Pt2Si in Fm-3m; DFT-r2SCAN; density of states within about 0.2 eV of the Fermi level 0.547 states/eV per atom; mean Fermi velocity 5.283 10⁵ m/s
InNb6Sb in Pm-3; DFT-r2SCAN; permittivity at 633 nm (ε2) 25
CaTeF6 in Fm-3m; WC; mean electron mass 1.16 electron masses
CdMg4Te5 in P3m1, neutral vacant tellurium site (Va_Te); r2SCAN+rVV10; change of the net moment by a vacancy 0.00 μB
MoB3 in R-3m; TM; density of states within about 0.2 eV of the Fermi level 0.115 states/eV per atom
Al3Ta5 in C2/m; DFT-r2SCAN; states at the Fermi level per eV per atom of its element (Ta 5d) 0.72; states at the Fermi level per eV per atom of its element (Al 3p) 0.13
C6H6BrN in P2_1/m, external pressure of 1.5 GPa; r2SCAN+rVV10 (remark: doubtful); hole mass (harmonic mean over directions) 3.658 m_e
RhV15 in Pm-3m; DFT-r2SCAN; wavelength (dip in reflectance) 430 nm; reflectance (dip in reflectance) 54 %
Fe4V3 in R-3; DFT-r2SCAN; nearest neighbours (V–Fe) 2.51 Å; nearest neighbours (Fe–Fe) 2.53 Å
La5S2Te5 in C2/m; r2SCAN+rVV10; mean Bader charge (La) 1.75 e; mean Bader charge (Te) -1.22 e; mean Bader charge (S) -1.32 e
orthorhombic FeHoO3; DFT-r2SCAN; Neel temperature without 4f moments 612 K; mean field temperature without 4f moments 832 K; Curie Weiss temperature without 4f moments -778 K; magnon bandwidth 96 meV; fastest magnon speed 33 km/s
Ge2NiPtTi2 in P-4m2; DFT-PBEsol; density 8.580 g/cm³; mean distance to the nearest neighbour 2.463 Å; mean distance from Pt to its 8 nearest neighbours 2.547 Å; mean distance from Ni to its 8 nearest neighbours 2.447 Å